r2SCAN run on PrMn2Si2 in I4/mmm, no. 139 finished: E_above_hull = 0.0 meV atom⁻¹, Fermi-level density of states = 0.61 per eV per atom, bare Sommerfeld coefficient = 7.20 mJ/(mol K²), volumetric mass density = 5.65 g/cm³, net magnetic moment excluding 4f moments = 0.00 μB per formula unit [observed: density = 5.94 g/cm³ (ThCr2Si2 type, powder, 293 K, from lattice constants, neutron diffraction)]
r2SCAN run on Ag5Zn3 in P4/mmm finished: E_above_hull = 14 meV atom⁻¹, E_coh = 2.37 eV per atom, Fermi-level density of states = 0.27 per eV per atom, bare Sommerfeld coefficient = 5.04 mJ/(mol K²), volumetric mass density = 9.55 g/cm³
r2SCAN run on La2ZrIr3Ge4 in P-4m2, no. 115 finished: E_above_hull = 82 meV atom⁻¹, E_coh = 5.90 eV per atom, Fermi-level density of states = 0.58 per eV per atom, bare Sommerfeld coefficient = 13.7 mJ/(mol K²), volumetric mass density = 10.34 g/cm³, energy of formation including the spin-orbit interaction = -0.850 eV per atom
r2SCAN run on Sr4CaPd2 in Ima2, no. 46 finished: E_above_hull = 86 meV atom⁻¹, E_coh = 2.83 eV per atom, Fermi-level density of states = 0.54 per eV per atom, bare Sommerfeld coefficient = 8.89 mJ/(mol K²), volumetric mass density = 3.73 g/cm³
r2SCAN run on Sc2Hf2Sn2C in I4/mmm, no. 139 finished: E_above_hull = 80 meV atom⁻¹, E_coh = 5.71 eV per atom, Fermi-level density of states = 0.71 per eV per atom, bare Sommerfeld coefficient = 11.76 mJ/(mol K²), volumetric mass density = 7.84 g/cm³, energy of formation including the spin-orbit interaction = -0.722 eV per atom
r2SCAN run on Cu6Zn3Ge in P21/m, no. 11 finished: E_above_hull = 48 meV atom⁻¹, E_coh = 3.20 eV per atom, Fermi-level density of states = 0.25 per eV per atom, bare Sommerfeld coefficient = 5.8 mJ/(mol K²), volumetric mass density = 8.66 g/cm³
r2SCAN run on NiPtCuGa in F-43m finished: E_above_hull = 36 meV atom⁻¹, E_coh = 4.62 eV per atom, Fermi-level density of states = 0.52 per eV per atom, bare Sommerfeld coefficient = 4.92 mJ/(mol K²), volumetric mass density = 12.58 g/cm³, energy of formation including the spin-orbit interaction = -0.344 eV per atom
r2SCAN run on Ti3Pd3Pt2 in Pmmm, no. 47 finished: E_above_hull = 62 meV atom⁻¹, E_coh = 5.48 eV per atom, Fermi-level density of states = 0.53 per eV per atom, bare Sommerfeld coefficient = 9.92 mJ/(mol K²), volumetric mass density = 11.68 g/cm³, energy of formation including the spin-orbit interaction = -0.763 eV per atom